Crystal & Symmetry & Method & Volume of the conventional unit cell [Å³] & Number of atoms in the cell \\
\hline
ScAlBr6 & P312 & r2SCAN+rVV10 & 229.8 & 8 \\